DFT results

Compound & Space group & Functional & Result \\
\hline
orthorhombic DyFeO$_{3}$ & - & r2SCAN+rVV10 & unit cell volume (Z = 4) 221.2 Å³; volume per atom 11.06 Å³ \\
B2 CuSc & Pm-3m & DFT (PBE) & unit cell volume (2 atoms) 34.68 Å³; volume per atom 17.34 Å³ \\
LiCu$_{3}$TiS$_{4}$ & No. 215 & DFT (PBEsol) & unit cell volume 159.1 Å³; number of formula units Z 1 \\
MnNiAs & No. 189 & r2SCAN meta-GGA & unit cell volume 123.1 Å³; number of atoms in the cell 9 \\
Mn$_{3}$Ti$_{3}$Sn$_{2}$O$_{16}$ & No. 8 & r2SCAN+U & unit cell volume (48 atoms) 551.5 Å³ \\
WMoS$_{4}$ & No. 6 & PBE+D3(BJ) & unit cell volume 211.2 Å³; number of atoms in the cell 12; volume per atom 17.60 Å³ \\
Ni$_{3}$O$_{4}$ & No. 65 & r2SCAN meta-GGA & unit cell volume (Z = 2) 136.6 Å³ \\
HfTiCO & R3m & SevenNet-0 (machine-learned potential) & unit cell volume (hexagonal axes) 134.9 Å³; number of formula units Z 3; volume per atom 11.24 Å³ \\
rock-salt SnSe & No. 225 & DFT (PBEsol) & unit cell volume (Z = 4) 211.3 Å³ \\
NiAs-type MgTe & - & r2SCAN+D3(BJ)-ATM & unit cell volume 103.6 Å³; number of formula units Z 2 \\
Y$_{2}$InGaO$_{6}$ & No. 146 & PET-OMAD-S (machine-learned potential) & unit cell volume (hexagonal axes) 381.5 Å³; number of atoms in the cell 30; volume per atom 12.72 Å³ \\
Ti$_{3}$NiRh$_{2}$ & No. 123 & DFT (PBEsol) & unit cell volume 83.98 Å³; number of formula units Z 1; volume per atom 14.00 Å³ \\